Simulation summary

HSE06 hybrid DFT run on HgAg2GeSe4 (No. 31) finished: calculated bandgap = 0.59 eV